When monoclinic Pb$_{2}$Be$_{2}$P$_{3}$Sb (space group C2, monoclinic) (lattice fixed to that of Be$_{2}$Sn$_{2}$P$_{3}$Sb) is calculated with PET-OMat-S (machine-learned potential) (remark: without LO-TO splitting), the highest phonon wavenumber at q = 0 (without LO–TO splitting) is 603 1/cm.

When tetragonal AlRu$_{4}$Sc$_{5}$ (space group P4/mmm, tetragonal) is calculated with r2SCAN, the mean atoms-in-molecules (AIM) basin volume for Sc is 10.4 Å³, the mean atoms-in-molecules (AIM) basin volume for Ru is 23.4 Å³ and the mean atoms-in-molecules (AIM) basin volume for Al is 23.9 Å³.

When Li4MgRh3O8 (space group R-3m) is calculated with r2SCAN, the average Li Bader charge is 0.91 e, the average Mg Bader charge is 1.75 e, the average Rh Bader charge is 1.38 e and the average O Bader charge is -1.19 e.

We ran MS1 on the Sn$_\text{Si}$ defect in orthorhombic NiSi (space group Pmmn, orthorhombic) (site fraction 1/16) (remark: doubtful: the cells may differ in a second way, such as a distortion that only some of them made, so their differences needn't come from the stated change) and found that its DOS near E$_{F}$ (about ±0.4 eV) is 0.290 states/eV per atom.

We ran HSE06 on monoclinic CrCaBaF$_{7}$ (space group P2/c, monoclinic) and found that its calculated E$_{g}$ is 5.9 eV.

When Mn2Pd5Zn (space group Pbam) is calculated with r2SCAN, the 3d orbital population per Mn atom (occupied states) is 5.4, the barycentre of the filled part of the Mn 3d band referenced to the Fermi energy is -3.02 eV, the 4d orbital population per Pd atom (occupied states) is 9.5, the barycentre of the filled part of the Pd 4d band referenced to the Fermi energy is -2.81 eV, the 3d orbital population per Zn atom (occupied states) is 10 and the barycentre of the filled part of the Zn 3d band referenced to the Fermi energy is -7.05 eV.

We ran r2SCAN on tetragonal TcTiO$_{4}$ (space group P-42$_{1}$m, tetragonal) and found that its crystal density is 5.40 g/cm3, its energy relative to competing phases is 8 meV atom⁻¹ and its crystal binding energy relative to isolated atoms is 6.21 eV/atom.

We ran HSE06 on trigonal Zn$_{2}$STe (space group P3m1, trigonal) (+2.4% (11-20) biaxial strain, out-of-plane dimension fixed) (remark: without LO-TO splitting) and found that its highest phonon wavenumber at q = 0 (without LO–TO splitting) is 310 1/cm.

We ran r2SCAN on a (110) slab of filled skutterudite Fe$_{4}$LaSb$_{12}$ and found that its surface energy σ is 0.8 J/m2.

When rhombohedral Pa$_{3}$ThO$_{8}$ (space group R-3m, rhombohedral) is calculated with r2SCAN, the volume per atom is 14 Å³/atom.

When Ga on Hf's site next to La on Zr's site in HfZrO4 (space group Pc) (an ordered alloy) is calculated with HSE06 (remark: the host may rearrange around Ga_Hf–La_Zr(0)), the E$_{b}$ (isolated defects minus complex) for neutral defects is 1.45 eV.

We ran r2SCAN on PrFeGe3 (space group I4mm) and found that its Curie–Weiss temperature excluding 4f moments is 386 K.